How well do first-principles methods describe cubic NiCr2O4?

Density: calculated: DFT (PBE) 5.192 g/cm³; DFT (PBEsol) 5.425 g/cm³; DFT (r2SCAN) 5.27 g/cm³ | experiment: 5.27 g/cm³ (spinel)
Formation energy: calculated: r²SCAN+U -2.027 eV/atom; DFT (PBE) -1.593 eV/atom; HSEsol -2.145 eV/atom; PBE0 -2.112 eV/atom; vdW-DF2 -1.942 eV/atom; hybrid DFT (HSE06) -2.101 eV/atom; r²SCANh -2.198 eV/atom; DFT (r2SCAN) -2.044 eV/atom; BLYP -1.748 eV/atom; DFT (LDA) -1.794 eV/atom; MS2 -1.97 eV/atom; DFT (PBEsol) -1.617 eV/atom; r²SCAN0 -2.386 eV/atom; rev-vdW-DF2 -1.729 eV/atom | experiment: -1375.7 kJ/mol, or -2.0369 eV/atom (formation enthalpy, cubic, 298 K)
C11: calculated: AM05 234 GPa; DFT (PBE) 200 GPa; DFT (LDA) 264 GPa; optB88-vdW 200 GPa; LAK 256 GPa; PBE0 260 GPa; hybrid DFT (HSE06) 260 GPa; r²SCAN0 276 GPa; B3LYP 247 GPa; DFT (PBEsol) 230 GPa | experiment: 252 GPa (spinel)